First-principles data

cesium silver tantalum sulfide (Cs2AgTaS4) (space group Fddd, #70) by r²SCAN+rVV10 → first moment of the normalized cesium partial phonon density of states 54 cm^-1, first moment of the normalized silver partial phonon density of states 83 cm^-1, first moment of the normalized tantalum partial phonon density of states 150 cm^-1, first moment of the normalized sulfur partial phonon density of states 234 cm^-1
C3 Ca3 Se1 (space group P-6m2, #187) by r²SCAN → first moment of the normalized calcium partial phonon density of states 181 cm^-1, first moment of the normalized carbon partial phonon density of states 607 cm^-1, first moment of the normalized selenium partial phonon density of states 129 cm^-1
beryllium zinc tin arsenide (BeZnSn2As4) (space group I-42m, #121) by r²SCAN → first moment of the normalized beryllium partial phonon density of states 449 cm^-1, first moment of the normalized zinc partial phonon density of states 147 cm^-1, first moment of the normalized tin partial phonon density of states 138 cm^-1, first moment of the normalized arsenic partial phonon density of states 174 cm^-1
B6 Ba7 Cr1 O18 (space group P-1, #2) by r²SCAN+U → first moment of the normalized barium partial phonon density of states 99 cm^-1, first moment of the normalized chromium partial phonon density of states 319 cm^-1, first moment of the normalized boron partial phonon density of states 870 cm^-1, first moment of the normalized oxygen partial phonon density of states 446 cm^-1
Ge1 Se3 Si1 (space group C2/m, #12) by r²SCAN+rVV10 → first moment of the normalized germanium partial phonon density of states 134 cm^-1, first moment of the normalized silicon partial phonon density of states 353 cm^-1, first moment of the normalized selenium partial phonon density of states 142 cm^-1
indium chromium vanadium oxide (In2CrVO6) (space group R3, #146) by r²SCAN+U → first moment of the normalized indium partial phonon density of states 169 cm^-1, first moment of the normalized chromium partial phonon density of states 312 cm^-1, first moment of the normalized vanadium partial phonon density of states 293 cm^-1, first moment of the normalized oxygen partial phonon density of states 440 cm^-1
Na2FeF5 (space group C2/c) by r²SCAN+U → first moment of the normalized sodium partial phonon density of states 200 cm^-1, first moment of the normalized iron partial phonon density of states 277 cm^-1, first moment of the normalized fluorine partial phonon density of states 278 cm^-1
hafnium titanium nitride (HfTiN2) (space group I4_1/amd, #141) by r²SCAN → first moment of the normalized hafnium partial phonon density of states 151 cm^-1, first moment of the normalized titanium partial phonon density of states 213 cm^-1, first moment of the normalized nitrogen partial phonon density of states 511 cm^-1
Cu2 Hg1 S3 Se1 Si1 (space group Cm, #8) by r²SCAN → first moment of the normalized copper partial phonon density of states 111 cm^-1, first moment of the normalized mercury partial phonon density of states 57 cm^-1, first moment of the normalized silicon partial phonon density of states 367 cm^-1, first moment of the normalized selenium partial phonon density of states 162 cm^-1, first moment of the normalized sulfur partial phonon density of states 269 cm^-1
SrBr2·H2O (space group Pnma) by r²SCAN → first moment of the normalized strontium partial phonon density of states 98 cm^-1, first moment of the normalized oxygen partial phonon density of states 394 cm^-1, first moment of the normalized hydrogen partial phonon density of states 1625 cm^-1, first moment of the normalized bromine partial phonon density of states 89 cm^-1
silver copper sulfide (AgCuS) (space group Cmcm, #63) by r²SCAN → first moment of the normalized silver partial phonon density of states 75 cm^-1, first moment of the normalized copper partial phonon density of states 120 cm^-1, first moment of the normalized sulfur partial phonon density of states 263 cm^-1
Fe1 O8 P2 Zn1 (space group P2_1/m, #11) by r²SCAN+U → first moment of the normalized zinc partial phonon density of states 170 cm^-1, first moment of the normalized iron partial phonon density of states 233 cm^-1, first moment of the normalized phosphorus partial phonon density of states 573 cm^-1, first moment of the normalized oxygen partial phonon density of states 489 cm^-1
sodium erbium chloride (NaErCl4) (space group P2/c, #13) by r²SCAN+rVV10 → first moment of the normalized sodium partial phonon density of states 157 cm^-1, first moment of the normalized erbium partial phonon density of states 107 cm^-1, first moment of the normalized chlorine partial phonon density of states 160 cm^-1
magnesium zinc fluoride (MgZnF4) (space group Pnc2, #30) by r²SCAN → first moment of the normalized magnesium partial phonon density of states 342 cm^-1, first moment of the normalized zinc partial phonon density of states 192 cm^-1, first moment of the normalized fluorine partial phonon density of states 304 cm^-1
manganese tantalum sulfide (MnTa4S8) (space group P6_3/mmc, #194) by r²SCAN → first moment of the normalized manganese partial phonon density of states 150 cm^-1, first moment of the normalized tantalum partial phonon density of states 142 cm^-1, first moment of the normalized sulfur partial phonon density of states 306 cm^-1
Na3Gd(BO3)2 (space group P21/c) by r²SCAN → first moment of the normalized sodium partial phonon density of states 194 cm^-1, first moment of the normalized gadolinium partial phonon density of states 139 cm^-1, first moment of the normalized boron partial phonon density of states 902 cm^-1, first moment of the normalized oxygen partial phonon density of states 458 cm^-1